First-principles data

Q: What does GGA-PBEsol give for CsKSnCl6 (space group P42/mmc)?
A: The volume of the conventional unit cell is 522.5 Å³ and the number of atoms in the cell is 18.

Q: What does r²SCAN give for LaNi4Au (space group P-6m2)?
A: The volume of the unit cell is 93.28 Å³ and the number of formula units Z is 1.